r2SCAN run on hexagonal CaZn5 intermetallic (P6/mmm, No. 191) finished: resistivity at 300 K = 12.0 μΩ cm
r2SCAN run on tetragonal YAuAl3 intermetallic (I4mm, No. 107) finished: resistivity at 300 K = 18.0 μΩ cm